Compound; Symmetry; Theory; Result
ZnCaCl4; I4_1/a; HSE06; unit cell volume (24 atoms) 571.9 Å³
LaTi3Bi4; Fmmm; PBE; unit cell volume (Z = 8) 1591 Å³